r²SCAN+U gives F8 Mo1 Sn2 Tl1 (P-1, No. 2) a hole effective mass at 15° from the c* axis of 1.1 mₑ, a hole effective mass at 20° from [1−10] of 2.4 mₑ and a hole effective mass at 12° from [110] of 3.0 mₑ. optB88-vdW gives Al8PAs3Sb4 (C2) (-1.5% uniaxial strain along [010]) an orientationally averaged effective hole mass (harmonic average) of 0.243 mₑ. DFT-r2SCAN gives F4 K2 O2 W1 (C2/m, No. 12) an energy above the convex hull of 119 meV per atom, an atomisation energy per atom of 4.85 eV per atom, a density of 4.52 g/cm3 and a spin-orbit-corrected formation energy per atom of -2.744 eV per atom. PET-MAD-S 1.6 (machine-learned potential) predicts that Cd1 Cu1 Lu1 (P6_3/mmc, No. 194) has a bulk modulus K of 75 GPa. DFT-r2SCAN predicts that Sc1 Se6 Y5 (C2/m, No. 12) has a closest Sc–Se contact distance of 2.78 Å and a closest Y–Se contact distance of 2.86 Å. r²SCAN + spin-orbit coupling predicts that electrons in Cd(C2H6OS)2(SCN)2 (P-1, No. 2) has a thermopower at 600 K for a doping level of 1e+18 cm⁻³ of -746 μV K⁻¹, a thermopower at 600 K for a doping level of 1e+19 cm⁻³ of -547 μV K⁻¹, a thermopower at 600 K for a doping level of 1e+20 cm⁻³ of -349 μV K⁻¹ and a thermopower at 600 K for a doping level of 1e+21 cm⁻³ of -149 μV K⁻¹. DFT-r2SCAN gives Ga1 O4 Pt1 (I4_1md, No. 109) (remark: without LO-TO splitting) a highest optical phonon frequency at Γ of 752 cm-1. PBEsol+D3(BJ)-ATM gives tetradymite-type Sb2SeTe2 (2 GPa) a lowest optical-branch frequency at the BZ center (negative for an imaginary mode) of 57.54 cm-1.